Computed values

| Formula | Space group | Functional | Result |
|---|---|---|---|
| EuPSe3 | P2_1/c | r²SCAN+rVV10 | μ_Eu 6.87 μB |
| NiTi3Sn2(PO4)6 | R3 | r²SCAN+U | μ_Ni 1.72 μB |
| Na4Cr3USe8 | R-3m | r2SCAN | μ_Cr 3.19 μB; μ_U 2.17 μB |
| PtNi3Fe2 | C2/m | r2SCAN | μ_Pt 0.38 μB |
| Mn4La3SrO12 | Im-3m | r²SCAN+U | μ_Mn 3.28 μB |
| NpB12 (neptunium dodecaboride) | Fm-3m | r2SCAN | μ_Np 3.10 μB |
| VAlGaF6 | P312 | r²SCAN+U | μ_V 2.29 μB |
| ordered Ba0.5Ca0.5Rh2 | F-43m | r2SCAN | μ_Rh 0.28 μB |
| Pt3Co2Ti4 | P-3m1 | r2SCAN | μ_Co 1.74 μB |
| Cr2LaBaO8 | C2 | r²SCAN+U | μ_Cr 0.42 μB |
| NpCe2Na3Te6 | C2/m | r²SCAN+rVV10 | μ_Ce 1.06 μB; μ_Np 3.82 μB |
| NiLaO3 | Pnma | r2SCAN | μ_Ni 0.98 μB |
| Zr2MgSc9 | P4/mmm | r2SCAN | μ_Mg 0.07 μB; μ_Zr -0.08 μB |
| AmPO4 | P2_1/c | r2SCAN | μ_Am 5.54 μB |
| RhTl2Cl6 | R-3 | r²SCAN+rVV10 | μ_Tl 0.06 μB; μ_Rh 0.37 μB; μ_Cl 0.05 μB |
| ReRb2S4 | Pnma | r²SCAN+rVV10 | μ_Re 0.45 μB |
| EuRb4I6 | R-3c | r²SCAN+rVV10 | μ_Eu 6.93 μB |
| Y2ZnB2 | Cmmm | r2SCAN | μ_Y 0.08 μB |
| VSrRbCl6 | P312 | r²SCAN+U+rVV10 | μ_V 1.76 μB |
| NpCu2CeO2S2 | P4mm | r2SCAN | μ_Ce 0.93 μB; μ_Np 3.30 μB |
| PtNi3Cr | C2/m | r2SCAN | μ_Pt 0.15 μB |
| AmRbO2 | R-3m | r2SCAN | μ_Am 5.47 μB; μ_O -0.06 μB |
| C12H10Eu2O16 | P-1 | r²SCAN+rVV10 | μ_Eu 5.97 μB |
| CrFeRh6 | P4/mmm | r2SCAN | μ_Cr -2.64 μB; μ_Fe 3.34 μB |
| IrCrFeO6 | P-31c | r²SCAN+U | μ_Fe 3.99 μB; μ_Cr 2.21 μB; μ_Ir -0.89 μB; μ_O -0.10 μB |
| In2Ir2CoFeHf2 | P-4m2 | r2SCAN | μ_Hf -0.05 μB; μ_Fe 2.50 μB; μ_Co -1.60 μB |